| crystal | space group | theory | result |
|---|---|---|---|
| Hg1 Te2 Tl2 | #55 | r2SCAN+rVV10 | bulk modulus 18 GPa |
| As5 Au1 Ca8 | #82 | r2SCAN+rVV10 | electron mass (in the ab plane) 1.7 m_e; electron mass (along c) 2.8 m_e |